Cd2La2Sb2N in I4/mmm, #139
functional: HSE06
conventional cell volume: 359.9 Å³
number of formula units Z: 2

Al5BN6 in P31m, #157
functional: r2SCAN
unit-cell volume (Z = 1): 114.7 Å³
volume per atom: 9.556 Å³

TiTa2C3 in Immm, #71
functional: r2SCAN
volume of the unit cell: 129.6 Å³
number of atoms in the cell: 12

trigonal silver dicyanamide in P3121, #152
functional: PBEsol
unit cell volume (18 atoms): 261.3 Å³

Sm2Pd2Cd in P4/mbm, #127
functional: r2SCAN+rVV10
cell volume V (10 atoms): 224.3 Å³

TaTi3Si4 in Pmmm, #47
functional: PET-MAD-S 1.6 (machine-learned potential)
volume of the unit cell: 118.1 Å³
number of atoms in the cell: 8

Pt2Au in P-3m1, #164
functional: r2SCAN+SOC
volume of the unit cell: 47.77 Å³
number of atoms in the cell: 3

KAlSi2S6 in P1, #1
functional: r2SCAN
conventional cell volume: 231.8 Å³
number of formula units Z: 1